Calculated properties

| formula | symmetry | functional | formation energy [eV/atom] |
|---|---|---|---|
| orthorhombic Na2Cu3Se3 | Cmcm | r2SCAN+rVV10 | -0.54 |